Calculations on AuTaS2 (P-6m2) with r2SCAN yield a second-order elastic constant C<sub>11</sub> of 179 GPa, a second-order elastic constant C<sub>12</sub> of 48.9 GPa, a second-order elastic constant C<sub>13</sub> of 84.7 GPa, a second-order elastic constant C<sub>33</sub> of 395 GPa and a second-order elastic constant C<sub>44</sub> of 27.0 GPa. Calculations on RbZnBe<sub>3</sub>F<sub>9</sub> (P-6c2, hexagonal) with r2SCAN yield a second-order elastic constant C<sub>11</sub> of 85.4 GPa, a second-order elastic constant C<sub>12</sub> of 35.7 GPa, a second-order elastic constant C<sub>13</sub> of 38.8 GPa, a second-order elastic constant C<sub>33</sub> of 83.6 GPa and a second-order elastic constant C<sub>44</sub> of 23.2 GPa. With r2SCAN, we obtain for Sc2AuSi3 (Fmmm) a second-order elastic constant C<sub>44</sub> of 65.4 GPa, a second-order elastic constant C<sub>55</sub> of 48.4 GPa and a second-order elastic constant C<sub>66</sub> of 39.1 GPa. Calculations on MgGa<sub>2</sub>F<sub>6</sub> (C2/c, monoclinic) with r2SCAN yield a second-order elastic constant C<sub>44</sub> of 21.5 GPa, a second-order elastic constant C<sub>55</sub> of 29.8 GPa, a second-order elastic constant C<sub>66</sub> of 21.9 GPa, a second-order elastic constant C<sub>15</sub> of 11.5 GPa, a second-order elastic constant C<sub>25</sub> of 8.6 GPa and a second-order elastic constant C<sub>35</sub> of 11.8 GPa. With r²SCAN+U, we obtain for CaLaCr<sub>2</sub>O<sub>6</sub> (Pmn2<sub>1</sub>, orthorhombic) a second-order elastic constant C<sub>44</sub> of 88.0 GPa, a second-order elastic constant C<sub>55</sub> of 96.3 GPa and a second-order elastic constant C<sub>66</sub> of 109 GPa. With r2SCAN, we obtain for AgCu<sub>3</sub>S<sub>2</sub> (Ibam, orthorhombic) a second-order elastic constant C<sub>11</sub> of 77.5 GPa, a second-order elastic constant C<sub>12</sub> of 52.8 GPa, a second-order elastic constant C<sub>13</sub> of 69.5 GPa, a second-order elastic constant C<sub>22</sub> of 54.0 GPa, a second-order elastic constant C<sub>23</sub> of 63.0 GPa and a second-order elastic constant C<sub>33</sub> of 92.9 GPa. Calculations on Y<sub>4</sub>AsP<sub>2</sub>S (P2/m, monoclinic) with r2SCAN yield a second-order elastic constant C<sub>44</sub> of 76.1 GPa, a second-order elastic constant C<sub>55</sub> of 76.5 GPa, a second-order elastic constant C<sub>66</sub> of 63.4 GPa, a second-order elastic constant C<sub>15</sub> of -20.3 GPa, a second-order elastic constant C<sub>25</sub> of 19.0 GPa and a second-order elastic constant C<sub>35</sub> of -0.4 GPa. With r2SCAN, we obtain for monoclinic silver antimony sulfide (C2/c, monoclinic) a second-order elastic constant C<sub>44</sub> of 10.6 GPa, a second-order elastic constant C<sub>55</sub> of 11.6 GPa, a second-order elastic constant C<sub>66</sub> of 16.4 GPa, a second-order elastic constant C<sub>15</sub> of -7.0 GPa, a second-order elastic constant C<sub>25</sub> of -1.6 GPa and a second-order elastic constant C<sub>35</sub> of -5.4 GPa. With r²SCAN+U, we obtain for NiCo(PO<sub>4</sub>)<sub>2</sub> (P2<sub>1</sub>/m, monoclinic) a second-order elastic constant C<sub>44</sub> of 54.0 GPa, a second-order elastic constant C<sub>55</sub> of 56.4 GPa, a second-order elastic constant C<sub>66</sub> of 37.9 GPa, a second-order elastic constant C<sub>15</sub> of 2.2 GPa, a second-order elastic constant C<sub>25</sub> of -4.3 GPa and a second-order elastic constant C<sub>35</sub> of -3.7 GPa. With r²SCAN+U, we obtain for CaMoF<sub>5</sub> (P2<sub>1</sub>/c, monoclinic) a second-order elastic constant C<sub>11</sub> of 40.9 GPa, a second-order elastic constant C<sub>12</sub> of 50.4 GPa, a second-order elastic constant C<sub>13</sub> of 24.8 GPa, a second-order elastic constant C<sub>22</sub> of 95.1 GPa, a second-order elastic constant C<sub>23</sub> of 32.5 GPa and a second-order elastic constant C<sub>33</sub> of 87.8 GPa. Calculations on Ca<sub>2</sub>Rh<sub>3</sub>As (R-3m, rhombohedral) with r2SCAN yield a second-order elastic constant C<sub>11</sub> of 211 GPa, a second-order elastic constant C<sub>12</sub> of 75.8 GPa, a second-order elastic constant C<sub>13</sub> of 86.0 GPa, a second-order elastic constant C<sub>33</sub> of 223 GPa, a second-order elastic constant C<sub>44</sub> of 34.6 GPa and a second-order elastic constant C<sub>14</sub> of 6.5 GPa. Calculations on CdC4N2H4Cl2 (C2/m) with r²SCAN+rVV10 yield a second-order elastic constant C<sub>46</sub> of -2.5 GPa. With r²SCAN+rVV10, we obtain for C<sub>6</sub>H<sub>3</sub>KN<sub>2</sub>O<sub>4</sub> (Cc, monoclinic) a second-order elastic constant C<sub>11</sub> of 51.9 GPa, a second-order elastic constant C<sub>12</sub> of 13.2 GPa, a second-order elastic constant C<sub>13</sub> of 63.3 GPa, a second-order elastic constant C<sub>22</sub> of 56.5 GPa, a second-order elastic constant C<sub>23</sub> of 18.1 GPa and a second-order elastic constant C<sub>33</sub> of 84.0 GPa. Calculations on LaOs4Sb12 (Im-3) with r2SCAN yield a second-order elastic constant C<sub>11</sub> of 226 GPa, a second-order elastic constant C<sub>12</sub> of 52.7 GPa and a second-order elastic constant C<sub>44</sub> of 49.8 GPa. Calculations on SrCu<sub>4</sub>Ag (Cmmm, orthorhombic) with r2SCAN yield a second-order elastic constant C<sub>11</sub> of 133 GPa, a second-order elastic constant C<sub>12</sub> of 57.0 GPa, a second-order elastic constant C<sub>13</sub> of 80.5 GPa, a second-order elastic constant C<sub>22</sub> of 128 GPa, a second-order elastic constant C<sub>23</sub> of 50.7 GPa and a second-order elastic constant C<sub>33</sub> of 155 GPa. Calculations on AgGaGe<sub>2</sub>Se<sub>6</sub> (Cc, monoclinic) with r²SCAN+rVV10 yield a second-order elastic constant C<sub>44</sub> of 13.5 GPa, a second-order elastic constant C<sub>55</sub> of 7.1 GPa, a second-order elastic constant C<sub>66</sub> of 20.5 GPa, a second-order elastic constant C<sub>15</sub> of 0.3 GPa, a second-order elastic constant C<sub>25</sub> of -2.0 GPa and a second-order elastic constant C<sub>35</sub> of 2.6 GPa. With r²SCAN+U, we obtain for MgFeV(P<sub>2</sub>O<sub>7</sub>)<sub>2</sub> (P1, triclinic) a second-order elastic constant C<sub>45</sub> of -8.0 GPa, a second-order elastic constant C<sub>46</sub> of 0.4 GPa and a second-order elastic constant C<sub>56</sub> of 2.8 GPa. Calculations on LaScGe<sub>2</sub>O<sub>7</sub> (C2, monoclinic) with r2SCAN yield a second-order elastic constant C<sub>46</sub> of 21.4 GPa. Calculations on La<sub>5</sub>Si<sub>3</sub>N<sub>9</sub> (Cmce, orthorhombic) with r2SCAN yield a second-order elastic constant C<sub>44</sub> of 75.7 GPa, a second-order elastic constant C<sub>55</sub> of 64.8 GPa and a second-order elastic constant C<sub>66</sub> of 86.2 GPa. With r²SCAN+rVV10 and r²SCAN, we obtain for Ba<sub>2</sub>MgAsP (Cmc2<sub>1</sub>, orthorhombic) a second-order elastic constant C<sub>44</sub> of 23.1 GPa, a second-order elastic constant C<sub>55</sub> of 31.2 GPa and a second-order elastic constant C<sub>66</sub> of 28.0 GPa. Calculations on La<sub>5</sub>MgIr<sub>3</sub>O<sub>16</sub> (P-1, triclinic) with r2SCAN yield a second-order elastic constant C<sub>24</sub> of 1.1 GPa, a second-order elastic constant C<sub>25</sub> of 3.6 GPa, a second-order elastic constant C<sub>26</sub> of -4.5 GPa, a second-order elastic constant C<sub>34</sub> of -4.2 GPa, a second-order elastic constant C<sub>35</sub> of 1.3 GPa and a second-order elastic constant C<sub>36</sub> of -4.9 GPa. Calculations on NbCuZnAl (Pmmm, orthorhombic) with r2SCAN yield a second-order elastic constant C<sub>44</sub> of 88.0 GPa, a second-order elastic constant C<sub>55</sub> of 107 GPa and a second-order elastic constant C<sub>66</sub> of 111 GPa. With r²SCAN+rVV10, we obtain for ordered CdSnSb<sub>1.5</sub>As<sub>0.5</sub> (C2, monoclinic) a second-order elastic constant C<sub>46</sub> of 0.0 GPa. Calculations on Tl3Sr2USe6 (C2/m) with r²SCAN+rVV10 yield a second-order elastic constant C<sub>11</sub> of 65.3 GPa, a second-order elastic constant C<sub>12</sub> of 20.2 GPa, a second-order elastic constant C<sub>13</sub> of 26.9 GPa, a second-order elastic constant C<sub>22</sub> of 62.3 GPa, a second-order elastic constant C<sub>23</sub> of 23.8 GPa and a second-order elastic constant C<sub>33</sub> of 57.6 GPa. With r2SCAN, we obtain for ThTa<sub>2</sub>O<sub>7</sub> (C2/m, monoclinic) a second-order elastic constant C<sub>11</sub> of 218 GPa, a second-order elastic constant C<sub>12</sub> of 111 GPa, a second-order elastic constant C<sub>13</sub> of 170 GPa, a second-order elastic constant C<sub>22</sub> of 465 GPa, a second-order elastic constant C<sub>23</sub> of 99.9 GPa and a second-order elastic constant C<sub>33</sub> of 297 GPa. With r2SCAN, we obtain for calcium titanium sulfide (Pnma, orthorhombic) a second-order elastic constant C<sub>44</sub> of 34.7 GPa, a second-order elastic constant C<sub>55</sub> of 47.9 GPa and a second-order elastic constant C<sub>66</sub> of 54.3 GPa. Calculations on Ba<sub>3</sub>Zn<sub>9</sub>Al<sub>2</sub> (Immm, orthorhombic) with r2SCAN yield a second-order elastic constant C<sub>44</sub> of 30.2 GPa, a second-order elastic constant C<sub>55</sub> of 16.6 GPa and a second-order elastic constant C<sub>66</sub> of 29.7 GPa. With r2SCAN, we obtain for Sc<sub>2</sub>HfCuAu<sub>2</sub>Zn<sub>3</sub> (Amm2, orthorhombic) a second-order elastic constant C<sub>44</sub> of 37.8 GPa, a second-order elastic constant C<sub>55</sub> of 69.9 GPa and a second-order elastic constant C<sub>66</sub> of 76.8 GPa. Calculations on BaSr<sub>2</sub>MgSe<sub>4</sub> (Cmcm, orthorhombic) with r²SCAN+rVV10 yield a second-order elastic constant C<sub>11</sub> of 84.4 GPa, a second-order elastic constant C<sub>12</sub> of 31.8 GPa, a second-order elastic constant C<sub>13</sub> of 22.5 GPa, a second-order elastic constant C<sub>22</sub> of 69.5 GPa, a second-order elastic constant C<sub>23</sub> of 26.1 GPa and a second-order elastic constant C<sub>33</sub> of 68.3 GPa. With r2SCAN, we obtain for GdPdZn (P-62m, hexagonal) a second-order elastic constant C<sub>11</sub> of 129 GPa, a second-order elastic constant C<sub>12</sub> of 70.6 GPa, a second-order elastic constant C<sub>13</sub> of 79.6 GPa, a second-order elastic constant C<sub>33</sub> of 121 GPa and a second-order elastic constant C<sub>44</sub> of 34.7 GPa. Calculations on BaSrAg (C2/m) with r2SCAN yield a second-order elastic constant C<sub>46</sub> of -1.0 GPa. Calculations on La<sub>2</sub>Ni<sub>4</sub>AlGe<sub>3</sub> (P-4m2, tetragonal) with r2SCAN yield a second-order elastic constant C<sub>11</sub> of 195 GPa, a second-order elastic constant C<sub>12</sub> of 62.1 GPa, a second-order elastic constant C<sub>13</sub> of 98.5 GPa, a second-order elastic constant C<sub>33</sub> of 157 GPa, a second-order elastic constant C<sub>44</sub> of 57.8 GPa and a second-order elastic constant C<sub>66</sub> of 32.1 GPa.